Simulation summary

According to r²SCAN+rVV10, C₈H₁₆N₂O₈S₂ (P1̄, No. 2) has a distance to the next valence band of 0.09 eV. According to DFT-r2SCAN, Au₂F₈Sr (I4̄, No. 82) has a distance to the next valence band of 0.00 eV.